DFT results

NaC7 (P2/m)
functional: r²SCAN+rVV10
volume of the unit cell (16 atoms): 167.8 Å³

ZnAl4As4S (R3m)
functional: PET-OMat-S (machine-learned potential)
volume of the unit cell (hexagonal axes): 689.0 Å³
number of atoms in the cell: 30
volume per atom: 22.97 Å³

ScNi4P2 (P4_2/mnm)
functional: r2SCAN
unit cell volume (14 atoms): 168.3 Å³

NbIr5 (Cmmm)
functional: MACE-MPA-0 (machine-learned potential)
unit cell volume: 180.0 Å³
number of formula units Z: 2

Zr5ScVTe2 (Amm2)
functional: PET-MAD-S 1.6 (machine-learned potential)
unit cell volume (Z = 2): 390.3 Å³

GeNb2O6 (Cc)
functional: r2SCAN
unit-cell volume: 459.0 Å³
number of formula units Z: 4

Hg2SnSiP4 (Ama2)
functional: PET-MAD-S 1.6+D3(BJ) (machine-learned potential)
conventional cell volume: 733.4 Å³
number of formula units Z: 4
volume per atom: 22.92 Å³

Cd5SSe4 (I4/mmm)
functional: BEEF-vdW
cell volume V: 476.2 Å³
number of formula units Z: 2

BaMgOPo (P6_3mc)
functional: LDA
unit cell volume: 216.5 Å³
number of atoms in the cell: 8

w-boron nitride (P6_3mc)
functional: LDA
conventional cell volume (Z = 2): 23.07 Å³
volume per atom: 5.769 Å³

NdPt2 (Fd-3m)
functional: HSE06
unit-cell volume: 463.4 Å³
number of formula units Z: 8

Zn4OTe3 (P-43m)
functional: vdW-DF3-opt2
unit cell volume (Z = 1): 186.8 Å³

ordered CdSe0.75Te0.25 (R3m)
functional: PET-MAD-S 1.6 (machine-learned potential)
volume of the conventional unit cell (hexagonal axes): 729.1 Å³
number of atoms in the cell: 24

RbMg4Sb3 (P4/mmm)
functional: PET-OMat-S (machine-learned potential)
unit cell volume: 256.2 Å³
number of atoms in the cell: 8

Ag2CuInS4 (Fmm2)
functional: PBEsol
unit cell volume (Z = 4): 681.3 Å³

BiMnO3 (C2/c)
functional: r²SCAN+U
conventional cell volume: 499.6 Å³
number of atoms in the cell: 40
volume per atom: 12.49 Å³